Calculated properties

When Fm-3m PtIn2(110) deposited on R-3c LaAlO3(10-14) is calculated with r2SCAN+rVV10 (remark: this method failed a lab check: work of separation), the work of separation is 0.84 J/m².
When P substituting for S in FrNa2AsS4 (I-42m) (1 in 16) is calculated with GGA-PBEsol, the substitution energy is 2.41 eV.
When a neutral Mg vacancy defect in Mn2MgTe4 (I41/amd, No. 141) (28-atom supercell, referenced to the pure elements) is calculated with HSE (remark: doubtful: it includes the strain energy of another functional's geometry), the formation energy is 2.46 eV.
We ran v2-sregTM on BaMgCu2P2 (P-3m1) (-1.5% biaxial strain in the (10-10) plane) and found that its density of states within about 0.2 eV of the Fermi level is 0.099 states/eV per atom.
When a (10-2)-oriented surface of C9H4FeN2O4 (P21/c, No. 14) (terminated by OH over H) is calculated with r2SCAN+rVV10, the surface energy is 0.23 J/m².
When HgSiSe (P3m1, No. 156) is calculated with HSE, the density of states within about 0.2 eV of the Fermi level is 0.239 states/eV per atom and the mean Fermi velocity is 9.357 10⁵ m/s.
We ran AM05 on Ga5AuRu4 (P4/mmm, No. 123) and found that its density of states within about 0.2 eV of the Fermi level is 0.575 states/eV per atom.
We ran r2SCAN+SOC on calcium hexaborate (P21/c, No. 14) and found that its valence spin splitting is 0.00 meV, its valence spin splitting coefficient α is 0.00 eV Å, its conduction spin splitting is 0.00 meV and its conduction spin splitting coefficient α is 0.00 eV Å.